Within HSE06 + SOC, p-type carriers in Li₂O₂ in P-6m2 is found to have a Seebeck coefficient α for a doping density of 1e+18/cm³ at 900 K of 830 μV K⁻¹, a Seebeck coefficient α for a doping density of 1e+19/cm³ at 900 K of 632 μV K⁻¹, a Seebeck coefficient α for a doping density of 1e+20/cm³ at 900 K of 434 μV K⁻¹ and a Seebeck coefficient α for a doping density of 1e+21/cm³ at 900 K of 243 μV K⁻¹.
Y5Ru3 in C2/m was studied in r2SCAN, where its theoretical Eg equals 0.00 eV.
MgSrCs₂F₆ in P4/mmm was studied in r2SCAN, where its ab-plane effective electron mass equals 0.46 mₑ and its electron mass parallel to the c-axis equals 0.48 mₑ.
Tc₂WV (211) in Fm-3m was studied in PBEsol, where its E_vac − EF equals 4.34 eV.
Ru₄TaZr₃ in Pmmm was studied in r2SCAN, where its ε2^inter(3 eV) equals 21 and its ε2^inter(5 eV) equals 15.
Within r2SCAN, CoMnHf₂ in P4/mmm is found to have a single-crystal elastic constant C11 of 267 GPa, a single-crystal elastic constant C12 of 133 GPa, a single-crystal elastic constant C13 of 94.5 GPa, a single-crystal elastic constant C33 of 304 GPa, a single-crystal elastic constant C44 of 66.1 GPa and a single-crystal elastic constant C66 of 106 GPa.
Within r2SCAN, half-Heusler CoZrSb is found to have a single-crystal elastic constant C11 of 293 GPa, a single-crystal elastic constant C12 of 72.6 GPa and a single-crystal elastic constant C44 of 73.0 GPa.
Within r2SCAN, Pd₂ScLa in P4/mmm is found to have a G of 22.2 GPa, a tensile modulus of 61.7 GPa, a Poisson's coefficient ν of 0.39, a crystal density of 7.86 g cm⁻³, a bulk modulus (K) of 90.0 GPa and a universal anisotropy index A^U of 0.50.
Within r2SCAN, MgSrBaAs₂ in Cmc2₁ (pressurized to 1 GPa) is found to have a volume of 29.8 Å³ per atom.
Within LDA, Ni2Sn in P4/nmm is found to have a volume of 13.6 Å³ per atom.
Within r2SCAN, WMo3N6 in P63/mcm is found to have a magnetization M of 0.00 μ_B/atom.
Within r2SCAN+rVV10 with HSE06 band edges, monolayer WSi2N4 on TiN(110) (remark: this method failed a lab check: a barrier's change between two contacts, against spectra) is found to have an n-type Schottky barrier of 0.064 eV and a p-type Schottky barrier of 2.63 eV.
Within r2SCAN with HSE06 band edges, a S-site vacancy in kesterite-type ZnAg₂GeS₄ is found to have a number of unpaired electrons in the +2 charge state of 0.00, a number of unpaired electrons in the +1 charge state of 1 and a number of unpaired electrons in the 0 charge state of 0.00.
Al₂In₃As₂Sb₃ in R3m was studied in SevenNet-0+D3(BJ) (machine-learned potential) (remark: without LO-TO splitting), where its highest-frequency Γ mode without LO–TO splitting equals 309 cm⁻¹.
MnTiO4 in P21/c was studied in r2SCAN+U, where its rms displacement u_rms of O along [100] at T = 298 K equals 0.067 angstrom, its rms vibrational amplitude of O in the b direction at 298 K equals 0.070 angstrom and its root-mean-square displacement of oxygen along the c axis at 298 K equals 0.068 angstrom.
Within r2SCAN, IrZr₆As₂ in P-62m is found to have a single-crystal elastic constant C11 of 218 GPa, a single-crystal elastic constant C12 of 91.3 GPa, a single-crystal elastic constant C13 of 98.3 GPa, a single-crystal elastic constant C33 of 200 GPa and a single-crystal elastic constant C44 of 84.8 GPa.